First-principles data

* AsMgP (#21), strained +1.5% in shear between [001] and [010]: r2SCAN strong-absorption onset (α = 10 μm⁻¹) 2.363 eV, reflectance at 589 nm 33.13 %, refractive index at a wavelength of 589 nm 3.705, extinction coefficient κ (λ = 589 nm) 0.161, refractive index at a wavelength of 193 nm 1.588, extinction coefficient κ (λ = 193 nm) 2.546
* Ge2InLuO7 (#12): revPBE0 strong-absorption onset (α = 10 μm⁻¹) 6.440 eV, reflectance at 589 nm 8.190 %, refractive index at a wavelength of 589 nm 1.802, extinction coefficient κ (λ = 589 nm) 0.000, refractive index at a wavelength of 193 nm 2.143, extinction coefficient κ (λ = 193 nm) 0.147
* Ba2BiO9ScZr2 (#65): HSE06 strong-absorption onset (α = 10 μm⁻¹) 3.775 eV, reflectance at 589 nm 16.06 %, refractive index at a wavelength of 589 nm 2.338, extinction coefficient κ (λ = 589 nm) 0.000, refractive index at a wavelength of 193 nm 2.299, extinction coefficient κ (λ = 193 nm) 0.983
* C2N4Si (#224), biaxially strained by +3.6% in the (111) plane, cell otherwise fixed: DD-PBE0 strong-absorption onset (α = 10 μm⁻¹) 7.562 eV, reflectance at 589 nm 4.123 %, refractive index at a wavelength of 589 nm 1.510, extinction coefficient κ (λ = 589 nm) 0.000, refractive index at a wavelength of 193 nm 1.804, extinction coefficient κ (λ = 193 nm) 0.000
* CaPbTe2 (calcium lead telluride) (#123): HSE06 strong-absorption onset (α = 10 μm⁻¹) 1.867 eV, reflectance at 589 nm 49.78 %, refractive index at a wavelength of 589 nm 5.438, extinction coefficient κ (λ = 589 nm) 1.364, refractive index at a wavelength of 193 nm 1.248, extinction coefficient κ (λ = 193 nm) 2.061
* GeLi2Se4Sr (#121), P = 0.5 GPa: HSE06 strong-absorption onset (α = 10 μm⁻¹) 3.860 eV, reflectance at 589 nm 17.31 %, refractive index at a wavelength of 589 nm 2.425, extinction coefficient κ (λ = 589 nm) 0.000, refractive index at a wavelength of 193 nm 2.651, extinction coefficient κ (λ = 193 nm) 1.817
* Fr2KInCl6 (Fm-3m): HSE06 strong-absorption onset (α = 10 μm⁻¹) 5.960 eV, reflectance at 589 nm 6.165 %, refractive index at a wavelength of 589 nm 1.661, extinction coefficient κ (λ = 589 nm) 0.000, refractive index at a wavelength of 193 nm 1.698, extinction coefficient κ (λ = 193 nm) 0.215
* BiO6SbSr2 (#148), in the unit cell of Ca2BiSbO6: HSE06 strong-absorption onset (α = 10 μm⁻¹) 4.253 eV, reflectance at 589 nm 12.09 %, refractive index at a wavelength of 589 nm 2.066, extinction coefficient κ (λ = 589 nm) 0.000, refractive index at a wavelength of 193 nm 2.314, extinction coefficient κ (λ = 193 nm) 0.758
* Pb4SSe2Te (#66): mBJ strong-absorption onset (α = 10 μm⁻¹) 1.865 eV, reflectance at 589 nm 49.85 %, refractive index at a wavelength of 589 nm 5.536, refractive index at a wavelength of 193 nm 0.886, extinction coefficient κ (λ = 193 nm) 1.354
* ordered Si0.5Sn0.5 (#186): HSE06 strong-absorption onset (α = 10 μm⁻¹) 2.246 eV, reflectance at 589 nm 40.39 %, refractive index at a wavelength of 589 nm 4.471, extinction coefficient κ (λ = 589 nm) 0.261, refractive index at a wavelength of 193 nm 0.925, extinction coefficient κ (λ = 193 nm) 2.582
* Ca2MgTe2S (Immm): r2SCAN strong-absorption onset (α = 10 μm⁻¹) 3.472 eV, reflectance at 589 nm 20.34 %, refractive index at a wavelength of 589 nm 2.643, extinction coefficient κ (λ = 589 nm) 0.000, refractive index at a wavelength of 193 nm 1.721, extinction coefficient κ (λ = 193 nm) 2.217
* BaPb2Te3 (barium lead telluride) (#164), -0.5% (0001) biaxial strain: evGW0@PBEsol strong-absorption onset (α = 10 μm⁻¹) 2.314 eV, reflectance at 589 nm 40.40 %, refractive index at a wavelength of 589 nm 4.486, extinction coefficient κ (λ = 589 nm) 0.105, refractive index at a wavelength of 193 nm 1.002, extinction coefficient κ (λ = 193 nm) 1.163
* MgPb3S2SeTe (#107): r²SCAN0 strong-absorption onset (α = 10 μm⁻¹) 2.829 eV, reflectance at 589 nm 31.06 %, refractive index at a wavelength of 589 nm 3.518, extinction coefficient κ (λ = 589 nm) 0.000, refractive index at a wavelength of 193 nm 1.493, extinction coefficient κ (λ = 193 nm) 2.206
* BaFeHfLaO6 (#82): r2SCAN (remark: not the ground state) strong-absorption onset (α = 10 μm⁻¹) 2.811 eV, reflectance at 589 nm 17.48 %, refractive index at a wavelength of 589 nm 2.437, extinction coefficient κ (λ = 589 nm) 0.001, refractive index at a wavelength of 193 nm 2.480, extinction coefficient κ (λ = 193 nm) 0.816
* S5Se2TeZn8 (#156), +1.5% (0001) biaxial strain: r2SCAN strong-absorption onset (α = 10 μm⁻¹) 3.445 eV, reflectance at 589 nm 20.98 %, refractive index at a wavelength of 589 nm 2.689, extinction coefficient κ (λ = 589 nm) 0.044, refractive index at a wavelength of 193 nm 2.257, extinction coefficient κ (λ = 193 nm) 2.182
* Mg2HgCdTe4 (magnesium mercury cadmium telluride) (#156): PBEsol strong-absorption onset (α = 10 μm⁻¹) 2.210 eV, reflectance at 589 nm 28.67 %, refractive index at a wavelength of 589 nm 3.253, extinction coefficient κ (λ = 589 nm) 0.392, refractive index at a wavelength of 193 nm 1.327, extinction coefficient κ (λ = 193 nm) 2.201
* BiCaIO2 (#107): rMGGAC strong-absorption onset (α = 10 μm⁻¹) 3.564 eV, reflectance at 589 nm 15.11 %, refractive index at a wavelength of 589 nm 2.272, extinction coefficient κ (λ = 589 nm) 0.000, refractive index at a wavelength of 193 nm 2.552, extinction coefficient κ (λ = 193 nm) 1.326
* GeHfO3 (#99): LAK strong-absorption onset (α = 10 μm⁻¹) 3.814 eV, reflectance at 589 nm 17.00 %, refractive index at a wavelength of 589 nm 2.404, extinction coefficient κ (λ = 589 nm) 0.000, refractive index at a wavelength of 193 nm 2.252, extinction coefficient κ (λ = 193 nm) 1.688
* InN (P42/mnm): evGW@r²SCAN strong-absorption onset (α = 10 μm⁻¹) 1.994 eV, reflectance at 589 nm 19.73 %, refractive index at a wavelength of 589 nm 2.480, extinction coefficient κ (λ = 589 nm) 0.497, refractive index at a wavelength of 193 nm 1.933, extinction coefficient κ (λ = 193 nm) 1.032 [experimental value: InN (P63mc): refractive index 2.65 (at 620 nm, synchrotron normal-incidence reflectance)]
* S7SeSn2Zr2 (#156): rev-vdW-DF2 strong-absorption onset (α = 10 μm⁻¹) 1.554 eV, reflectance at 589 nm 35.19 %, refractive index at a wavelength of 589 nm 3.382, extinction coefficient κ (λ = 589 nm) 1.293, refractive index at a wavelength of 193 nm 1.851, extinction coefficient κ (λ = 193 nm) 2.368
* Ac2HfN2Se2 (#139), in the unit cell of Ac2HfN2S2: r2SCAN strong-absorption onset (α = 10 μm⁻¹) 2.930 eV, reflectance at 589 nm 25.45 %, refractive index at a wavelength of 589 nm 3.017, extinction coefficient κ (λ = 589 nm) 0.226, refractive index at a wavelength of 193 nm 2.662, extinction coefficient κ (λ = 193 nm) 1.936
* CaSnO3 (calcium tin oxide) (#127), in the unit cell of CaZrO3: HSE06 strong-absorption onset (α = 10 μm⁻¹) 4.925 eV, reflectance at 589 nm 9.526 %, refractive index at a wavelength of 589 nm 1.893, extinction coefficient κ (λ = 589 nm) 0.000, refractive index at a wavelength of 193 nm 2.137, extinction coefficient κ (λ = 193 nm) 0.337
* 2H-Se2W, strained +3.38% in shear between [1-100] and [11-20]: HSE06 strong-absorption onset (α = 10 μm⁻¹) 2.178 eV, reflectance at 589 nm 38.42 %, refractive index at a wavelength of 589 nm 4.242, extinction coefficient κ (λ = 589 nm) 0.274, refractive index at a wavelength of 193 nm 2.441, extinction coefficient κ (λ = 193 nm) 2.673 [experimental value: unstrained Se2W (P63/mmc): refractive index 4.5]
* RbAgSiCl6 (P312), at 1 GPa: PBEsol strong-absorption onset (α = 10 μm⁻¹) 4.937 eV, reflectance at 589 nm 9.468 %, refractive index at a wavelength of 589 nm 1.889, extinction coefficient κ (λ = 589 nm) 0.000, refractive index at a wavelength of 193 nm 2.292, extinction coefficient κ (λ = 193 nm) 0.234